DFT results

| Crystal | Space group | Method | Remark | Result |
|---|---|---|---|---|
| Na4Ce2Cl9 | P-3c1 | r2SCAN+U | - | cell volume (30 atoms) 830.4 Å³ |
| Ge1 O8 Zr3 | C2/m | PBEsol | - | unit cell volume 284.1 Å³; number of formula units Z 2; volume per atom 11.84 Å³ |
| Na2O2 | P-62m | HSE06 | - | conventional cell volume (Z = 3) 147.5 Å³ |
| Pt4 W1 | I4/m | PBEsol | - | cell volume 150.0 Å³; number of formula units Z 2 |
| Hf15 N8 Y1 | Imm2 | r²SCAN | - | unit-cell volume 749.3 Å³; number of formula units Z 2 |
| dimolybdenum nitride | P-31m | r²SCAN | - | unit-cell volume (9 atoms) 109.7 Å³ |
| Br4 S4 Ti1 Zr1 | C2 | vdW-DF-C09 | - | unit cell volume 482.5 Å³; number of formula units Z 2; volume per atom 24.12 Å³ |
| 2H-vanadium(IV) sulfide | - | LDA | doubtful | unit cell volume (6 atoms) 95.51 Å³; volume per atom 15.92 Å³ |
| O4 Sn2 V1 | P42/mbc | r²SCAN | - | unit cell volume (28 atoms) 416.1 Å³ |
| Au1 Cu3 Eu2 Ge4 | C222 | PBEsol | - | unit cell volume (Z = 2) 356.2 Å³; volume per atom 17.81 Å³ |
| Bi1 La3 Rb4 Se8 | R-3m | r2SCAN+rVV10 | - | cell volume (hexagonal axes) 1591 Å³; number of formula units Z 3 |
| Cu5 F1 O4 | P21 | r²SCAN | - | conventional cell volume (Z = 2) 221.4 Å³ |